Computed values

BaAu$_2$SnS$_4$ (I222) by r²SCAN+rVV10 -> enthalpy of formation -0.87 eV per atom
CaTiN$_2$ (Pmmn) by PBEsol -> enthalpy of formation -1.56 eV per atom
C$_8$H$_8$CuF$_6$N$_4$Sb (P$\bar{1}$) by r²SCAN+rVV10 -> enthalpy of formation -0.66 eV per atom
PbCu$_2$O$_3$ (Cmme) by r2SCAN -> enthalpy of formation -0.90 eV per atom
FrRbSe$_2$ (P$\bar{6}$2m) by r²SCAN+rVV10 -> enthalpy of formation -1.08 eV per atom
Co6ZnGaSn4 (P6/mmm) by HSE06 (remark: doubtful: the reference from which the result counts may be unsound) -> enthalpy of formation -0.03 eV per atom
MgSnBi2 (I-42d) by HSE06 (remark: doubtful: it includes the strain energy of another functional's geometry) -> enthalpy of formation -0.06 eV per atom
Sc2SbSe (R3m) by mBEEF -> enthalpy of formation -1.24 eV per atom
RbLiMg$_3$O$_4$ (Cm) by LDA -> enthalpy of formation -2.58 eV per atom
Ta4WRu3 (I4/mmm) by r2SCAN -> enthalpy of formation -0.35 eV per atom
In2Ag2Sn3 (I4/mmm) by HSE06 (remark: doubtful: it includes the strain energy of another functional's geometry) -> enthalpy of formation 0.08 eV per atom
Cs$_2$BiHgI$_6$ (Fm$\bar{3}$m) by r²SCAN+rVV10 -> enthalpy of formation -0.96 eV per atom
W$_2$Ru$_3$PtNi$_2$ (Fmmm) by r²SCAN-L (remark: doubtful: it includes the strain energy of another functional's geometry) -> enthalpy of formation -0.03 eV per atom
Y$_5$GaSi$_2$ (I4/mcm) by r2SCAN -> enthalpy of formation -0.70 eV per atom
KCrW$_2$O$_8$ (P$\bar{3}$m1) by r²SCAN+U -> enthalpy of formation -2.27 eV per atom
Mo$_2$InSn$_3$ (Fmm2) by BEEF-vdW -> enthalpy of formation 0.13 eV per atom